{"compound": "Fe4AlGaO8", "space_group": "F-43m", "method": "PBEsol", "unit cell volume (56 atoms) [Å³]": 573.7}
{"compound": "RbFeF4", "space_group": "P4/mmm", "method": "PBEsol", "unit cell volume [Å³]": 96.72, "number of formula units Z": 1}
{"compound": "GdSbTe3", "space_group": "R3m", "method": "r2SCAN+rVV10", "unit cell volume (hexagonal axes) [Å³]": 505.8, "number of atoms in the cell": 15, "volume per atom [Å³]": 33.72}
{"compound": "PbSiC2", "space_group": "P63mc", "method": "PET-OMat-S (machine-learned potential)", "unit cell volume [Å³]": 115.1, "number of atoms in the cell": 8}